DFT results

Q: What does r2SCAN+rVV10 give for C12H8Br2CoN4 in P-1, triclinic?
A: The conduction-band density-of-states effective mass is 11 m_e, the conduction-band effective DOS at 300 K is 9.8e+20 cm⁻³, the energy separation to the next conduction band of the same spin is 0.28 eV, the energy separation to the opposite-spin conduction band minimum is 0.04 eV, the effective mass of a hole (m*h) is 2.1 m_e and the hole density-of-states effective mass is 3.3 m_e.

Q: What does r2SCAN+rVV10 give for the yttrium silver telluride YAgTe2 in R-3m, rhombohedral?
A: The conduction-band density-of-states effective mass is 0.63 m_e, the conduction-band effective DOS at 300 K is 1.3e+19 cm⁻³, the energy separation to the next conduction band is 0.96 eV, the effective mass of a hole (m*h) is 0.46 m_e, the hole density-of-states effective mass is 0.73 m_e and the NV (300 K) is 1.6e+19 cm⁻³.

Q: What does r2SCAN+rVV10 give for C8H16Cl3N4S2Sb in P-1, triclinic?
A: The conduction-band density-of-states effective mass is 5.3 m_e, the conduction-band effective DOS at 300 K is 3e+20 cm⁻³, the energy separation to the next conduction band is 0.03 eV, the effective mass of a hole (m*h) is 2.6 m_e, the hole density-of-states effective mass is 4.0 m_e and the NV (300 K) is 2e+20 cm⁻³.

Q: What does r2SCAN+U give for Fe4O4(AsO4)3 in P-43m?
A: The conduction-band density-of-states effective mass is 19 m_e, the conduction-band effective DOS at 300 K is 2.1e+21 cm⁻³, the energy separation to the next conduction band of the same spin is 0.00 eV, the hole density-of-states effective mass is 26 m_e, the NV (300 K) is 3.3e+21 cm⁻³ and the splitting between the top valence band and the next same-spin band is 0.00 eV.

Q: What does r²SCAN give for Ca2CuZn2P3 in P63/mmc?
A: The conduction-band density-of-states effective mass is 1.4 m_e, the conduction-band effective DOS at 300 K is 4.3e+19 cm⁻³, the energy separation to the next conduction band is 0.00 eV, the effective mass of a hole (m*h) is 0.33 m_e, the hole density-of-states effective mass is 0.72 m_e and the NV (300 K) is 1.5e+19 cm⁻³.

Q: What does r2SCAN+U give for F4FeGe in Pmn2_1, orthorhombic?
A: The conduction-band density-of-states effective mass is 1.2 m_e, the conduction-band effective DOS at 300 K is 3.2e+19 cm⁻³, the energy separation to the next conduction band of the same spin is 0.26 eV, the effective mass of a hole (m*h) is 32 m_e, the hole density-of-states effective mass is 16 m_e and the NV (300 K) is 1.5e+21 cm⁻³.

Q: What does r²SCAN give for EuO6SbSr2 in P2_1/c, monoclinic?
A: The conduction-band density-of-states effective mass is 12 m_e, the conduction-band effective DOS at 300 K is 9.9e+20 cm⁻³, the energy separation to the next conduction band of the same spin is 0.00 eV, the energy separation to the opposite-spin conduction band minimum is 3.40 eV, the effective mass of a hole (m*h) is 3.2 m_e and the hole density-of-states effective mass is 1.9 m_e.

Q: What does r2SCAN+rVV10 give for Cs2LiRuCl6 in P-3m1?
A: The conduction-band density-of-states effective mass is 11 m_e, the conduction-band effective DOS at 300 K is 9.7e+20 cm⁻³, the energy separation to the next conduction band of the same spin is 1.20 eV, the effective mass of a hole (m*h) is 9.6 m_e, the hole density-of-states effective mass is 6.8 m_e and the NV (300 K) is 4.5e+20 cm⁻³.

Task: estimate the r2SCAN+rVV10 result for AtBiSe in P3m1, trigonal.
Answer: conduction-band density-of-states effective mass 0.55 m_e, conduction-band effective DOS at 300 K 1e+19 cm⁻³, energy separation to the next conduction band 0.78 eV, effective mass of a hole (m*h) 0.73 m_e, hole density-of-states effective mass 3.8 m_e and NV (300 K) 1.8e+20 cm⁻³

Task: estimate the r²SCAN result for the mercury chromium oxide HgCrO4 in P2_1/c, monoclinic.
Answer: conduction-band density-of-states effective mass 6.1 m_e, conduction-band effective DOS at 300 K 3.8e+20 cm⁻³, energy separation to the next conduction band 0.00 eV, effective mass of a hole (m*h) 1.9 m_e, hole density-of-states effective mass 3.9 m_e and NV (300 K) 1.9e+20 cm⁻³

Task: estimate the r2SCAN+rVV10 result for the thallium copper plutonium selenide TlCuPuSe3 in Cmcm, orthorhombic.
Answer: conduction-band density-of-states effective mass 7.9 m_e, conduction-band effective DOS at 300 K 5.6e+20 cm⁻³, energy separation to the next conduction band of the same spin 0.00 eV, energy separation to the opposite-spin conduction band minimum 1.39 eV, effective mass of a hole (m*h) 2.9 m_e and hole density-of-states effective mass 3.6 m_e

Task: estimate the r2SCAN+rVV10 result for ZnIn2F4 in P21/m.
Answer: conduction-band density-of-states effective mass 1.2 m_e, conduction-band effective DOS at 300 K 3.3e+19 cm⁻³, energy separation to the next conduction band 0.30 eV, effective mass of a hole (m*h) 0.30 m_e, hole density-of-states effective mass 0.37 m_e and NV (300 K) 5.8e+18 cm⁻³

Q: What does r²SCAN give for the rubidium lithium titanium oxide RbLiTiO3 in Cmcm, orthorhombic?
A: The conduction-band density-of-states effective mass is 2.9 m_e, the conduction-band effective DOS at 300 K is 1.2e+20 cm⁻³, the energy separation to the next conduction band is 0.79 eV, the effective mass of a hole (m*h) is 2.2 m_e, the hole density-of-states effective mass is 6.0 m_e and the NV (300 K) is 3.7e+20 cm⁻³.

Q: What does r²SCAN give for the hafnium tin oxide HfSnO4 in I4_1md, tetragonal?
A: The conduction-band density-of-states effective mass is 0.35 m_e, the conduction-band effective DOS at 300 K is 5.2e+18 cm⁻³, the energy separation to the next conduction band is 0.74 eV, the effective mass of a hole (m*h) is 1.9 m_e, the hole density-of-states effective mass is 1.8 m_e and the NV (300 K) is 6.1e+19 cm⁻³.

Q: What does r2SCAN+rVV10 give for C15H9BrCl2O in P-1, triclinic?
A: The conduction-band density-of-states effective mass is 5.2 m_e, the conduction-band effective DOS at 300 K is 3e+20 cm⁻³, the energy separation to the next conduction band is 0.38 eV, the effective mass of a hole (m*h) is 11 m_e, the hole density-of-states effective mass is 6.5 m_e and the NV (300 K) is 4.1e+20 cm⁻³.

Q: What does r²SCAN give for LiSSeTa in P6_3mc, hexagonal?
A: The conduction-band density-of-states effective mass is 1.7 m_e, the conduction-band effective DOS at 300 K is 5.7e+19 cm⁻³, the energy separation to the next conduction band is 0.56 eV, the effective mass of a hole (m*h) is 0.62 m_e, the hole density-of-states effective mass is 0.62 m_e and the NV (300 K) is 1.2e+19 cm⁻³.